orthorhombic Rb2ZrO2S (space group Cmcm, no. 63) by r2SCAN meta-GGA => magnetic moment 0.00 μB per formula unit
trigonal NbReSSe3 (space group P3m1, no. 156) by r2SCAN meta-GGA => magnetic moment 0.07 μB per formula unit
orthorhombic Hf2ZrSnN (space group Cmcm, no. 63) by r2SCAN meta-GGA => magnetic moment 0.00 μB per formula unit
tetragonal In2SiTe (space group I-42d, no. 122) by r2SCAN+rVV10 => magnetic moment 0.00 μB per formula unit
tetragonal Y8Ge5Se (space group I-4, no. 82) by r2SCAN meta-GGA => magnetic moment 1.96 μB per formula unit
monoclinic HfVSe4 (space group P21/c, no. 14) by GGA-PBE (remark: another spin order may be lower) => magnetic moment 1.07 μB per formula unit
monoclinic Na3Ni2GaO6 (space group C2/m, no. 12) by r2SCAN+U => magnetic moment 0.00 μB per formula unit
monoclinic Tl3WO3F3 (space group Pc, no. 7) by r2SCAN+rVV10 => magnetic moment 0.00 μB per formula unit